Computed values

Crystal; Case; Method; Bilayer binding energy [J/m²]
ScGaS3; sheet, two layers, turned 180°, S over a deeper S; PBE+D3(BJ); 0.350
WSeTe; sheet, two layers, turned 180°, Te over Se; PET-OMat-S+D3(BJ) (machine-learned potential); 0.392